Computed values

monoclinic LiSrGaN2 [C2/m] by HSE -> ion-clamped dielectric constant 5.24, real part of the refractive index 2.29, double refraction 0.020, reflectivity below the band gap 0.154, α_e 9.06 Å³ per formula unit
β-calcium metasilicate [P-1] by r²SCAN -> ion-clamped dielectric constant 2.71, lattice contribution to the static dielectric constant 4.30, real part of the refractive index 1.65, double refraction 0.015, reflectivity below the band gap 0.059, α_e 5.73 Å³ per formula unit; vs measured: refractive index 1.61 (wollastonite, at 589 nm, anisotropic crystal), size of the birefringence 0.014 (wollastonite, at 589 nm, gamma minus alpha)
Ge3P4 [P-43m] by r²SCAN -> ion-clamped dielectric constant 14.1, lattice contribution to the static dielectric constant 1.58, real part of the refractive index 3.75, double refraction 0.000, reflectivity below the band gap 0.335, α_e 27.7 Å³ per formula unit
rhombohedral lanthanum magnesium titanate [R-3] by HSE -> ion-clamped dielectric constant 4.52, real part of the refractive index 2.13, double refraction 0.055, reflectivity below the band gap 0.130, α_e 15.7 Å³ per formula unit